DFT results

orthorhombic tantalum monoboride in Cmcm, no. 63 / PBEsol+SOC / temperature coefficient of resistivity at 300 K: 0.44 % per K / ρ(77 K): 1.0 micro-ohm cm / 8 nm wire resistivity at 300 K along the best of three axes: 25 micro-ohm cm / current-weighted average electron MFP ⟨ℓ⟩ at 300 K: 17 nm / Drude momentum relaxation time at 300 K: 23 fs / carrier thermal conductivity at 300 K according to the Wiedemann–Franz law: 70 W/(m·K)